Simulation summary

Cs2CuO4V in Cmc21 | PBE+U | lattice parameter along the a axis: 6.225 Å | unit-cell parameter b: 13.04 Å | lattice constant c: 8.329 Å
O13Pb4Ta2Ti2 in Imm2 | DFT (r2SCAN) | E_form: -2.5 eV atom⁻¹
AgCuReCl6 in R3 | hybrid DFT (HSE06) | computed minimum direct band gap: 2.46 eV | computed band gap with SOC: 2.24 eV
AgCuGeSe3 in Cc | DFT (r2SCAN) | modulus of rigidity (G): 20.7 GPa | elastic modulus (E): 55.5 GPa | ν: 0.34 | crystal density: 5.66 g/cc | bulk modulus: 58.8 GPa | A_U: 0.85
Rh(111) on an AgInO2(01-12) substrate | r²SCAN+rVV10 | shortest nearest-neighbour distance across the interface: 2.08 Å | interface dipole potential: 0.364 eV
orthorhombic AgInS2, native S interstitial | DD-RSH-CAM | transition level ε(+/0) measured from the VBM: 0.60 eV | transition level ε(+/0) measured down from the CBM: 1.52 eV
film of Pt5Ga3 on AlGaSb2(110) | DFT (r2SCAN) | interface energy: -0.26 J m-2
AgBrCl6Rb2 in I4/mmm | r²SCAN+rVV10 | V_zz(Rb): 1.08 ×10²¹ V/m² | asymmetry parameter of the electric field gradient at Rb: 0.00 | magnitude of e²qQ/h at the Rb site: 3.49 MHz | position of the highest-frequency peak in the rubidium NQR spectrum: 1.75 MHz | V_zz(Ag): -10.2 ×10²¹ V/m² | asymmetry parameter of the electric field gradient at Ag: 0.00
GeP3Ta4 in C2 | r²SCAN+SOC (remark: doubtful: the cell and its end members may not have kept one structure) | energy relative to the composition-weighted average of TaGe and TaP in their I41md forms: 13.47 meV/atom
As4GaSb3 in P-3m1 | SevenNet-l3i5 (machine-learned potential) (remark: without LO-TO splitting) | maximum zone-center phonon frequency (no LO-TO splitting): 140 cm⁻¹
GaRh6Sn4Zn in P6/mmm | DFT-PBEsol | lowest optical phonon frequency at Γ (imaginary shown as negative): -102.3 cm⁻¹
F6KRb5 in C2/m | r²SCAN shifted to the HSE06 gap | refractive index in the long-wavelength limit: 1.43 | optical dielectric constant: 2.04 | index of refraction n for 589 nm light: 1.43 | long-wavelength Δn: 0.000 | birefringence at a wavelength of 589 nm: 0.000 | Abbe number V_d: 94
Cd2HgMgSe4 in I-42m, (001) biaxial strain, ε = -2.4% | hybrid DFT (HSE06) (remark: without LO-TO splitting) | maximum zone-center phonon frequency (no LO-TO splitting): 292 cm⁻¹
Au6Ba2Ge in P-3m1 | DFT (r2SCAN) | DOS at the Fermi level (SOC included): 0.31 per eV per atom
ordered Cd0.75Zn0.25Se in P-43m, Se-on-Zn antisite, at the allowed chemical potentials that minimize its formation energy | r²SCAN+rVV10 with HSE06 band edges (remark: further charges may be stable) | E_form at the VBM (q = +2): 0.89 eV | E_form at the VBM (q = +1): 1.08 eV | E_form at the VBM (q = 0): 1.55 eV | E_form at the VBM (q = -1): 3.13 eV | E_form at the VBM (q = -2): 4.66 eV
Al8Co4Zr in I4/mmm | DFT (r2SCAN) | modulus of rigidity (G): 102 GPa | elastic modulus (E): 252 GPa | ν: 0.23 | crystal density: 5.12 g/cc | bulk modulus: 155 GPa | A_U: 0.20